Calculated properties

NbPt6Sn [P4/mmm, #123]
functional: r²SCAN
bulk modulus: 233 GPa

Y2ZrIr3 [P63/mmc]
functional: r²SCAN
resistivity times mean free path along worst axis: 31.1 ×10⁻¹⁶ Ω m²

Ba2SiZn5 [Cmcm, #63]
functional: r²SCAN
mean Bader charge (Ba): 1.17 e
mean Bader charge (Zn): -0.27 e
mean Bader charge (Si): -1.02 e

AsInY2 [Cmcm, #63]
functional: r2SCAN+rVV10
quadrupole coupling size (As): 47.6 MHz
highest NQR line (As): 23.8 MHz

Ag2Y [I4/mmm, #139]
functional: r²SCAN
colour CIELAB (L*): 77
colour CIELAB (a*): -3
colour CIELAB (b*): -2
colour CIELAB (C*): 3

IrSiZr [P-62m, #189]
functional: PET-OMat-S (machine-learned potential)
formation energy: -1.1 eV per atom

Cu4NaS3 [R-3m, #166]
functional: r²SCAN
volume: 16 Å³ per atom

SSe5Sn6 [C2/m, #12]
functional: r2SCAN+rVV10
formation energy: -0.4 eV per atom

PbI2 on WSi2N4
functional: r2SCAN+rVV10
binding energy: 13.2 meV/Å²
spacing: 3.52 Å
interface dipole: 0.0558 eV

HgTe [P3221], Te vacancy
functional: r2SCAN+rVV10 with HSE06 band edges
remark: further charges may be stable
transition level above valence band (+2/0): 0.18 eV
transition level below conduction band (+2/0): 0.77 eV
transition level above valence band (0/-2): 0.72 eV
transition level below conduction band (0/-2): 0.24 eV

CrMoN4Sc2 [P1, #1]
functional: HSE06
calculated least direct gap: 1.66 eV

In2Pt2Zn [P-3m1, #164]
functional: r²SCAN
quadrupole coupling size (In): 197 MHz
highest NQR line (In): 32.9 MHz

Fe11VY(130) surface [Imm2, #44]
functional: r²SCAN
surface energy: 2.3 J/m²

Al2MnS2Se2 [C2, #5], 600 K
functional: r²SCAN
lattice thermal conductivity (a): 3.3 W/(m K)
lattice thermal conductivity (b): 4.2 W/(m K)
lattice thermal conductivity (c): 3.4 W/(m K)

Ruddlesden-Popper Ba3S7Zr2 [P4_2/mnm, #136]
functional: r2SCAN+rVV10
rms displacement along one axis at 0 K (Ba): 0.045 Å
rms displacement along one axis at 0 K (Zr): 0.039 Å
rms displacement along one axis at 0 K (S): 0.060 Å

Sc2Te [Pnma], at 300 K
functional: r²SCAN
frequency below which heat is carried in 100 nm grains (50%): 54 cm-1
frequency below which heat is carried in 100 nm grains (90%): 116 cm-1

BaSb2SnZn [Cmc2_1, #36], at 1 GPa
functional: r²SCAN
density of states within about 0.2 eV of the Fermi level: 0.093 states/eV per atom

In4S3Te [Pm, #6]
functional: PET-MAD-S 1.6+D3(BJ) (machine-learned potential)
bulk modulus: 31 GPa

Ba2InOSb [P2_1/m, #11]
functional: r2SCAN+rVV10
volume: 32 Å³ per atom

B6Co12Gd [R-3m, #166]
functional: r²SCAN
net magnetic moment: 0.1 μB per atom
experimental value: saturation moment per atom 0.0789 μB (SrNi12B6 type, 77 K)

In2Se4SnY [P2/m, #10]
functional: r2SCAN+rVV10
unscreened plasma energy of free electrons: 2.55 eV
least unscreened plasma energy over polarisations: 1.43 eV
lowest plasmon: 14.95 eV
sunlight absorbed by an opaque piece: 62 %
daylight through a 10 nm film: 34 %
width of hyperbolic range: 0.00 eV

Hf4N9Na2V3 [C2/m, #12], double counting: fixed, bands: pbesol, kelvin: 600
functional: PBEsol+DMFT at 600 K with a fixed double counting
magnetic ions' share of the states at the poorer edge of the gap by DMFT, taken as 0 if there is no gap or a wide band sets it: 0.00 %

tetragonal BiOF(001)/orthorhombic InGaN2(010) [wurtzite (10-10)] interface
functional: r2SCAN+rVV10
work of separation: 0.934 J/m²
shortest distance across: 1.97 Å
interface dipole: -1.11 eV

rhombohedral Bi2Te3(0001)/InSe(0001) [P6_3/mmc] interface
functional: r2SCAN+rVV10
work of separation: 0.20 J/m²
shortest distance across: 3.61 Å
interface dipole: -0.01 eV

AsAu3Se4 [P-43m, #215]
functional: r²SCAN
formation energy: 0.1 eV per atom

F8OW2 [C2/m, #12]
functional: r2SCAN+rVV10
lowest optical phonon at the zone centre (negative if imaginary): 28.81 cm⁻¹

Ba2MgP2 [Cmc21]
functional: r2SCAN and r2SCAN+rVV10
remark: signs depend on the cell's orientation
electrons' part of the Pockels coefficient (r33): -1.78 pm/V
electrons' part of the Pockels coefficient (r42): 0.57 pm/V
electrons' part of the Pockels coefficient (r23): 0.62 pm/V
electrons' part of the Pockels coefficient (r13): 0.85 pm/V
electrons' part of the Pockels coefficient (r51): 0.83 pm/V

AgGa2LiS4 [I-42m, #121]
functional: HISS
calculated smallest direct gap: 3.182 eV

CrBr2F2 [Cmmm]
functional: r2SCAN+U+rVV10
field gradient Vzz (Cr): 1.98 ×10²¹ V/m²
field gradient's asymmetry (Cr): 0.64
quadrupole coupling size (Cr): 7.17 MHz
highest NQR line (Cr): 3.82 MHz
field gradient Vzz (Br): -45.4 ×10²¹ V/m²
field gradient's asymmetry (Br): 0.89

RaSe2Sr [R-3m, #166]
functional: r2SCAN+rVV10
formation energy: -2.3 eV per atom

KLaS4U [Imma, #74]
functional: r2SCAN+rVV10
hole mass (along a): 1.3 m_e

GeLa2Te [Pmmn, #59]
functional: r2SCAN+rVV10
interband ε2 (0.5 eV): 19
interband ε2 (0.75 eV): 15
interband ε2 (1 eV): 12
interband ε2 (1.25 eV): 11
interband ε2 (1.5 eV): 11
interband ε2 (2 eV): 9.0